At the PBEsol+DMFT at 600 K with a fixed double counting level, V2TiO4 [Fd-3m, No. 227] (double counting: fixed, bands: pbesol, kelvin: 600) shows a relative DMFT spectral weight of the magnetic ions at the poorer gap edge (taken as 0 for no gap or a gap set by a wide band) of 7 %.

At the HSE06 + SOC level, holes in the valence band of La4N2Se3 [C2/c, No. 15] shows an absolute Seebeck coefficient S(T = 900 K) at doping level N = 1e+18 cm⁻³ of 776 μV K⁻¹, an absolute Seebeck coefficient S(T = 900 K) at doping level N = 1e+19 cm⁻³ of 578 μV K⁻¹, an absolute Seebeck coefficient S(T = 900 K) at doping level N = 1e+20 cm⁻³ of 380 μV K⁻¹ and an absolute Seebeck coefficient S(T = 900 K) at doping level N = 1e+21 cm⁻³ of 185 μV K⁻¹.

At the r2SCAN meta-GGA level, Cu2CaAs2 [I4/mmm, No. 139] shows a calcium 3d density of states at the Fermi energy per eV per calcium atom of 0.23, a copper 3d density of states at the Fermi energy per eV per copper atom of 0.12, an arsenic 4s density of states at the Fermi energy per eV per arsenic atom of 0.051 and an arsenic 4p density of states at the Fermi energy per eV per arsenic atom of 0.46.

At the DFT (PBEsol) level, WTaSiC3 [P3m1, No. 156] shows a C33 of 443.3 GPa, a C44 of 49.75 GPa, a Poisson's ratio (Voigt–Reuss–Hill average) of 0.334, an isotropic aggregate V_P of 5.995 km s⁻¹, a polycrystalline transverse sound velocity of 2.996 km s⁻¹ and a θ_D^el of 434.2 K.